Compound & Space group & Theory & Result \\
\hline
KNdW2O8 & C2/m, no. 12 & DFT (r2SCAN) & single-axis rms displacement u_rms (K, 0 K) 0.059 angstrom; single-axis rms displacement u_rms (Nd, 0 K) 0.032 angstrom; single-axis rms displacement u_rms (W, 0 K) 0.028 angstrom; single-axis rms displacement u_rms (O, 0 K) 0.057 angstrom \\
Na4GeO4 & P-1, no. 2 & DFT (r2SCAN) & single-axis rms displacement u_rms (Na, 0 K) 0.064 angstrom; single-axis rms displacement u_rms (Ge, 0 K) 0.037 angstrom; single-axis rms displacement u_rms (O, 0 K) 0.061 angstrom \\